We ran HSE06, on the structure from r2SCAN+rVV10 on RhPS [Pbca] and found that its optical dielectric constant ε∞ calculated with HSE06 is 13.72.